## Ag2HgSnSe2S2 in C2
r2SCAN+rVV10 shifted to the HSE06 gap results
calculated onset above band gap: 0.02 eV
onset of direct absorption at 10 per μm: 1.99 eV
direct absorption at 589 nm: 12 per μm
efficiency of an ideal solar cell 0.5 μm thick by direct absorption: 24.2 %

## BaIn2ThTe4 in P2/m
r2SCAN+rVV10 shifted to the HSE06 gap results
calculated onset above band gap: 0.90 eV
onset of direct absorption at 10 per μm: 1.97 eV
direct absorption at 589 nm: 13 per μm
efficiency of an ideal solar cell 0.5 μm thick by direct absorption: 6.1 %

## Rb2Tc3Se6 in C2/c
r2SCAN+rVV10 shifted to the HSE06 gap results
calculated onset above band gap: 0.18 eV
onset of direct absorption at 10 per μm: 2.07 eV
direct absorption at 589 nm: 12 per μm
efficiency of an ideal solar cell 0.5 μm thick by direct absorption: 26.3 %

## MgIn2F4 in C2/c
r2SCAN shifted to the HSE06 gap results
calculated onset above band gap: 0.49 eV
onset of direct absorption at 10 per μm: 2.80 eV
direct absorption at 589 nm: 0.14 per μm
efficiency of an ideal solar cell 0.5 μm thick by direct absorption: 13.4 %

## Tl3Ce2YS6 in C2/m
r2SCAN+rVV10 shifted to the HSE06 gap results
calculated onset above band gap: 0.36 eV
onset of direct absorption at 10 per μm: 5.00 eV
direct absorption at 589 nm: 0.00 per μm
efficiency of an ideal solar cell 0.5 μm thick by direct absorption: 5.7 %

## 6H-Ba3GdRu2O9
r2SCAN shifted to the HSE06 gap results
calculated onset above band gap: 0.17 eV
onset of direct absorption at 10 per μm: 1.89 eV
direct absorption at 589 nm: 6.7 per μm
efficiency of an ideal solar cell 0.5 μm thick by direct absorption: 25.4 %

## Cs3Cu3As2 in R-3m
r2SCAN+rVV10 shifted to the HSE06 gap results
calculated onset above band gap: 0.06 eV
onset of direct absorption at 10 per μm: 2.55 eV
direct absorption at 589 nm: 1.4 per μm
efficiency of an ideal solar cell 0.5 μm thick by direct absorption: 19.8 %

## Ag3CuSe2 in Ibam
r2SCAN shifted to the HSE06 gap results
calculated onset above band gap: 0.65 eV
onset of direct absorption at 10 per μm: 1.99 eV
direct absorption at 589 nm: 14 per μm
efficiency of an ideal solar cell 0.5 μm thick by direct absorption: 16.0 %

## RbMg4Bi2Sb in P4/mmm
r2SCAN+rVV10 shifted to the HSE06 gap results
calculated onset above band gap: 0.22 eV
onset of direct absorption at 10 per μm: 2.41 eV
direct absorption at 589 nm: 3.9 per μm
efficiency of an ideal solar cell 0.5 μm thick by direct absorption: 25.1 %

## CuAlW2O8 in P2/c
r2SCAN shifted to the HSE06 gap results
calculated onset above band gap: 0.30 eV
onset of direct absorption at 10 per μm: 2.07 eV
direct absorption at 589 nm: 14 per μm
efficiency of an ideal solar cell 0.5 μm thick by direct absorption: 19.3 %

## Ag2HfTeO6 in R3
r2SCAN shifted to the HSE06 gap results
calculated onset above band gap: 0.53 eV
onset of direct absorption at 10 per μm: 4.03 eV
direct absorption at 589 nm: 0.00 per μm
efficiency of an ideal solar cell 0.5 μm thick by direct absorption: 8.9 %

## Au2SnS3 in Cmc21
r2SCAN+rVV10 shifted to the HSE06 gap results
calculated onset above band gap: 0.52 eV
onset of direct absorption at 10 per μm: 3.14 eV
direct absorption at 589 nm: 0.053 per μm
efficiency of an ideal solar cell 0.5 μm thick by direct absorption: 10.4 %

## CmTlPo2 in R-3m
r2SCAN+rVV10 shifted to the HSE06 gap results
calculated onset above band gap: 0.70 eV
onset of direct absorption at 10 per μm: 2.00 eV
direct absorption at 589 nm: 8.9 per μm
efficiency of an ideal solar cell 0.5 μm thick by direct absorption: 15.6 %

## RbTiCl4 in C2/c
r2SCAN+U+rVV10 shifted to the HSE06 gap results
calculated onset above band gap: 0.30 eV
onset of direct absorption at 10 per μm: 4.89 eV
direct absorption at 589 nm: 0.00 per μm
efficiency of an ideal solar cell 0.5 μm thick by direct absorption: 3.2 %

## Ba3ScBi3 in P21/c
r2SCAN+rVV10 shifted to the HSE06 gap results
calculated onset above band gap: 0.05 eV
onset of direct absorption at 10 per μm: 1.67 eV
direct absorption at 589 nm: 18 per μm
efficiency of an ideal solar cell 0.5 μm thick by direct absorption: 30.3 %

## Ca3Cu2Zn2As4 in P-3m1
r2SCAN shifted to the HSE06 gap results
calculated onset above band gap: 1.07 eV
onset of direct absorption at 10 per μm: 2.50 eV
direct absorption at 589 nm: 3.9 per μm
efficiency of an ideal solar cell 0.5 μm thick by direct absorption: 9.7 %

## ScSeAt in Pmmn
r2SCAN shifted to the HSE06 gap+SOC results
calculated onset above band gap: 0.35 eV
onset of direct absorption at 10 per μm: 2.25 eV
direct absorption at 589 nm: 4.8 per μm
efficiency of an ideal solar cell 0.5 μm thick by direct absorption: 22.0 %

## Tl2InPaCl8 in P2/m
r2SCAN+rVV10 shifted to the HSE06 gap results
calculated onset above band gap: 0.39 eV
direct absorption at 589 nm: 0.0090 per μm
efficiency of an ideal solar cell 0.5 μm thick by direct absorption: 12.0 %

## Cs2Np2ZrSe6 in C2/m
r2SCAN+rVV10 shifted to the HSE06 gap results
calculated onset above band gap: 0.46 eV
onset of direct absorption at 10 per μm: 1.66 eV
direct absorption at 589 nm: 32 per μm
efficiency of an ideal solar cell 0.5 μm thick by direct absorption: 19.6 %

## AgMgCo2F8 in Amm2
r2SCAN+U shifted to the HSE06 gap results
calculated onset above band gap: 0.00 eV
onset of direct absorption at 10 per μm: 0.89 eV
direct absorption at 589 nm: 4.9 per μm
efficiency of an ideal solar cell 0.5 μm thick by direct absorption: 21.0 %

## C12H10Cl2Cu2N2 in P21/c
r2SCAN+rVV10 shifted to the HSE06 gap results
calculated onset above band gap: 0.06 eV
onset of direct absorption at 10 per μm: 2.28 eV
efficiency of an ideal solar cell 0.5 μm thick by direct absorption: 24.4 %

## CsScGeS4 in P21/m
r2SCAN+rVV10 shifted to the HSE06 gap results
calculated onset above band gap: 0.39 eV
onset of direct absorption at 10 per μm: 3.82 eV
direct absorption at 589 nm: 0.00 per μm
efficiency of an ideal solar cell 0.5 μm thick by direct absorption: 3.0 %

## Ba2Cu2USe5 in C2/m
r2SCAN+rVV10 shifted to the HSE06 gap results
calculated onset above band gap: 0.28 eV
onset of direct absorption at 10 per μm: 2.14 eV
direct absorption at 589 nm: 8.7 per μm
efficiency of an ideal solar cell 0.5 μm thick by direct absorption: 23.7 %

## AgTcCl4 in P-1
r2SCAN+rVV10 shifted to the HSE06 gap results
calculated onset above band gap: 0.03 eV
onset of direct absorption at 10 per μm: 2.71 eV
direct absorption at 589 nm: 0.00 per μm
efficiency of an ideal solar cell 0.5 μm thick by direct absorption: 10.1 %